DFT results

1. Ba₂Fe₃O₈ in P1̄, triclinic: r²SCAN+U isochoric molar heat capacity at 50 K 51 J/(mol K), isochoric molar heat capacity at 100 K 114 J/(mol K), isochoric molar heat capacity at 200 K 207 J/(mol K), isochoric molar heat capacity at 298 K 256 J/(mol K), isochoric molar heat capacity at 600 K 303 J/(mol K), isochoric molar heat capacity at 1000 K 316 J/(mol K)
2. TiIrGe in P6̄2m, hexagonal: PBEsol+DMFT Sommerfeld parameter γ 7.974 mJ/(mol K²)
3. Ca₂Rh₂Tl₃ in C2/m, monoclinic: r2SCAN meta-GGA E_above_hull 4 meV per atom, cohesion energy 3.42 eV per atom, D(EF) 0.36 per eV per atom, band value of the electronic specific heat coefficient 6.02 mJ/(mol K²), density 9.27 g/cm^3, spin-orbit-corrected formation energy per atom -0.410 eV per atom
4. CaRhPdIn in F-43m: r2SCAN meta-GGA E_above_hull 70 meV per atom, cohesion energy 4.09 eV per atom, D(EF) 0.55 per eV per atom, band value of the electronic specific heat coefficient 5.16 mJ/(mol K²), density 8.30 g/cm^3
5. V₃C₂N in Immm, orthorhombic, (001)-plane biaxial strain: +0.5%: PBEsol+DMFT Sommerfeld parameter γ 11.898 mJ/(mol K²)
6. (100)-oriented Pt₃Ni surface in I4/mmm, tetragonal, 5.7 Å thick film: PBEsol+DMFT Sommerfeld parameter γ 40.36 mJ/(mol K²)
7. SrFe₂P₂ in I4/mmm, tetragonal: r2SCAN meta-GGA E_above_hull 0.0 meV per atom, cohesion energy 4.37 eV per atom, D(EF) 0.14 per eV per atom, band value of the electronic specific heat coefficient 1.65 mJ/(mol K²), density 4.89 g/cm^3; vs measured: Sommerfeld coefficient = 11.6 mJ/(mol K²) (heat capacity)
8. CaZn(TeO₃)₂ in C2/c, monoclinic: r²SCAN+rVV10 phonon entropy Sph(50 K) 31 J/(mol K), phonon entropy Sph(100 K) 85 J/(mol K), phonon entropy Sph(200 K) 179 J/(mol K), phonon entropy Sph(298 K) 252 J/(mol K), phonon entropy Sph(600 K) 404 J/(mol K), phonon entropy Sph(1000 K) 525 J/(mol K)
9. Ti₄Pt₂O in Fd3̄m, cubic: r2SCAN meta-GGA E_above_hull 0.0 meV per atom, cohesion energy 6.18 eV per atom, D(EF) 0.76 per eV per atom, band value of the electronic specific heat coefficient 12.60 mJ/(mol K²), density 9.94 g/cm^3, spin-orbit-corrected formation energy per atom -1.475 eV per atom
10. IrRh₆In in P4/mmm, tetragonal, uniaxial strain ε = +1.5% along [001]: PBEsol+DMFT Sommerfeld parameter γ 18.696 mJ/(mol K²)
11. ScHf4Zn5 in P4/mmm: r2SCAN meta-GGA E_above_hull 16 meV per atom, cohesion energy 3.95 eV per atom, D(EF) 0.47 per eV per atom, band value of the electronic specific heat coefficient 11.1 mJ/(mol K²), density 10.14 g/cm^3, spin-orbit-corrected formation energy per atom -0.266 eV per atom
12. Cs₂AgCuCl₆ in I4/mmm, tetragonal: PBEsol+DMFT Sommerfeld parameter γ 4.94 mJ/(mol K²)